monoclinic MnFeF5 (C2/c), (10-2) facet, top layer F, then MnFeF3
functional: r2SCAN+U
outward displacement of the outermost F atoms relative to the slab centre: -0.17 Å

orthorhombic antiperovskite Ca3AsN, (001) facet, top layer 2 Ca, then Ca
functional: r2SCAN
outward displacement of the outermost Ca atoms relative to the slab centre: -0.33 Å

orthorhombic TaVO5 (Pnma), (100) facet, top layer O, then V
functional: r2SCAN
outward displacement of the outermost O atoms relative to the slab centre: -0.16 Å

bcc Cs, (110) facet, top layer half a plane of Cs, then Cs
functional: r2SCAN
outward displacement of the outermost Cs atoms relative to the slab centre: -0.11 Å

cubic Laves phase ZrIr2, (331) facet, top layer half a plane of Ir, then Zr
functional: r2SCAN
outward displacement of the outermost Ir atoms relative to the slab centre: -0.31 Å

SrAgAsO4 (Cmcm), (010) surface, ending in half a plane of O over Ag
functional: r2SCAN
outward displacement of the outermost O atoms relative to the slab centre: -0.18 Å

Na2Se2 (P63/mmc), (0001) surface, ending in half a plane of Na over Se
functional: r2SCAN+rVV10
outward displacement of the outermost Na atoms relative to the slab centre: -0.63 Å

monoclinic Zr5NbC5 (C2/m), (010) facet, top layer Zr5NbC5, then Zr5NbC5
functional: r2SCAN
outward displacement of the outermost Nb atoms relative to the slab centre: -0.26 Å
outward displacement of the outermost C atoms relative to the slab centre: -0.01 Å